Q: What does r²SCAN give for the (100) surface of N4YZr4 in I4/m (Y termination above ZrN and, on the other side, ZrN termination above ZrN and ZrN)?
A: The avg. surface energy γs is 1.90 J/m2 and the mean direction-averaged surface stress (tensile positive) is 2.7 N/m.

Task: estimate the r²SCAN result for the (10-10) surface of C40 TaSi2 in P6222 (ending in Ta over 2 Si and, on the other side, ending in 2 Si over Si).
Answer: avg. surface energy γs 2.42 J/m2 and mean direction-averaged surface stress (tensile positive) 1.2 N/m

Q: What does r²SCAN give for the (100) surface of A-site-ordered perovskite YCu3Mn4O12 in Im-3 (ending in YCu3O4 over 2 O and, on the other side, ending in 2 O over 2 O and 4 Mn)?
A: The avg. surface energy γs is 1.54 J/m2 and the mean direction-averaged surface stress (tensile positive) is 1.6 N/m.